Computed values

- InBiS₂ (indium bismuth sulfide) in C2/m, No. 12: DFT-r2SCAN volume of the unit cell (Z = 4) 415.3 Å³
- Ir₆Zn₅Ge (iridium zinc germanide) in Cmmm, No. 65: DFT-PBEsol volume of the unit cell 322.4 Å³, number of atoms in the cell 24
- CuInSiO₄ in I2₁2₁2₁, No. 24: DFT-r2SCAN volume of the unit cell (28 atoms) 343.2 Å³
- Rb₂GeIBr₃ in Cm, No. 8: DFT-r2SCAN volume of the unit cell (14 atoms) 547.5 Å³
- Sr₂Ge₃Al in P6̄m2, No. 187: MACE-MPA-0 (machine-learned potential) volume of the unit cell (Z = 1) 157.1 Å³
- CaCuP₂O₇ in P2₁/c, No. 14: DFT-HSE06 volume of the unit cell 527.6 Å³, number of atoms in the cell 44
- body-centered cubic Ag₃PO₄: PBE0 volume of the unit cell 222.7 Å³, number of atoms in the cell 16
- Ag₂HgGeSe₃S in Cm, No. 8: r2SCAN+rVV10 volume of the unit cell 399.2 Å³, number of atoms in the cell 16
- CsAmTe₄ (cesium americium telluride) in P4/nbm, No. 125: r2SCAN+rVV10 volume of the unit cell (Z = 2) 453.4 Å³, volume per atom 37.78 Å³
- Li₂Fe₂(PO₄)(P₂O₇) in Cm, No. 8: PBE+U volume of the unit cell (36 atoms) 411.5 Å³, volume per atom 11.43 Å³
- HfTi₃C₂ (hafnium titanium carbide) in Pm, No. 6: PET-OMat-S (machine-learned potential) volume of the unit cell 84.83 Å³, number of formula units Z 1
- Sn₂Si (tin silicide) in P3m1, No. 156: DFT (LDA) volume of the unit cell 171.6 Å³, number of formula units Z 2, volume per atom 28.60 Å³
- CaBi₂PtO₆ (calcium bismuth platinum oxide) in R3, No. 146: DFT-r2SCAN volume of the unit cell (hexagonal axes, 30 atoms) 425.7 Å³
- Ti2Fe3Sb2 in R3m: DFT-r2SCAN volume of the unit cell (hexagonal axes, 21 atoms) 309.5 Å³, volume per atom 14.74 Å³
- Nb₂CSb in R3̄m, No. 166: DFT-PBEsol volume of the unit cell (hexagonal axes) 188.2 Å³, number of atoms in the cell 12
- Ga₇P₅Sb₂ in R3m, No. 160: DFT-PBEsol volume of the unit cell (hexagonal axes) 938.9 Å³, number of atoms in the cell 42
- Co3Al in P4/mmm: DFT-PBEsol volume of the unit cell 43.75 Å³, number of atoms in the cell 4
- Ba₂TiNbO₆ (barium titanium niobium oxide) in P4/mmm, No. 123: MACE-MPA-0 (machine-learned potential) volume of the unit cell (10 atoms) 137.9 Å³, volume per atom 13.79 Å³
- ordered In₀.₈₇₅Al₀.₁₂₅As in F4̄3m, No. 216: r2SCAN+rVV10 volume of the unit cell (64 atoms) 1752 Å³
- L21 Ni₂MnGa: DFT-PBE volume of the unit cell 195.5 Å³, number of formula units Z 4
- MnFe2Si in Fm-3m: AM05 volume of the unit cell 167.6 Å³, number of atoms in the cell 16, volume per atom 10.48 Å³
- Ti3BeB5 in Pmma: DFT-r2SCAN volume of the unit cell 159.7 Å³, number of formula units Z 2, volume per atom 8.870 Å³
- SnPb5O8 in P42212: DFT-r2SCAN volume of the unit cell 508.8 Å³, number of atoms in the cell 28
- MgZnO2 in I41/amd: DFT-r2SCAN volume of the unit cell 152.2 Å³, number of atoms in the cell 16, volume per atom 9.515 Å³